Simulation summary

At the DFT (r2SCAN) level, YNi7O12 (Im-3) shows a unit cell volume of 365.2 Å³ and a number of atoms in the cell of 40. At the DFT-PBEsol level, NaInO$_2$ (sodium indate) (R$\bar{3}$m) shows a conventional cell volume (hexagonal axes, Z = 3) of 183.4 Å³ and a volume per atom of 15.28 Å³. At the optB88-vdW level, paratellurite (tellurium dioxide) shows a conventional cell volume (Z = 4) of 183.7 Å³. At the DFT (r2SCAN) level, CuAu-ordered AlGaAs$_2$ shows a cell volume V of 91.26 Å³ and a number of atoms in the cell of 4. According to r2SCAN+rVV10, ZrCl$_4$ (zirconium tetrachloride) (P2/c) has a conventional cell volume (Z = 2) of 271.9 Å³. At the DFT-PBEsol level, Sn$_2$PbSe$_3$ (P$\bar{3}$m1) shows a conventional cell volume of 161.0 Å³, a number of atoms in the cell of 6 and a volume per atom of 26.84 Å³. At the DFT (r2SCAN) level, CrRu3Al2 (P-3m1) shows a conventional cell volume of 79.38 Å³ and a number of formula units Z of 1. According to DFT-PBEsol, Hg4Mg2SeTe5 (Cm) has a unit cell volume of 793.0 Å³, a number of formula units Z of 2 and a volume per atom of 33.04 Å³. According to SCAN, Ag (silver) has a cell volume V of 67.77 Å³ and a number of atoms in the cell of 4. According to WC, SbGaN$_2$ (P$\bar{4}$m2) has a unit cell volume (Z = 1) of 58.45 Å³. According to AM05, PbNb$_2$O$_6$ (lead metaniobate) (C2/m) has a unit cell volume (Z = 2) of 268.3 Å³. At the PET-OMAD-S (machine-learned potential) level, Zr$_4$CN$_3$ (Cmmm) shows a unit-cell volume (16 atoms) of 192.3 Å³. According to r2SCAN+D3(BJ), MoZrS$_4$ (Pm) has a cell volume V (6 atoms) of 118.5 Å³ and a volume per atom of 19.75 Å³. At the r2SCAN+SOC level, NbW$_4$Ta$_2$ (R$\bar{3}$m) shows a unit-cell volume (hexagonal axes) of 349.5 Å³ and a number of atoms in the cell of 21. At the PET-OMat-S (machine-learned potential) level, Zn$_2$STe (P3m1) shows a unit cell volume (12 atoms) of 297.1 Å³. According to DFT (LDA), MoSnTe$_4$ (P$\bar{6}$m2) has a unit-cell volume (6 atoms) of 161.5 Å³.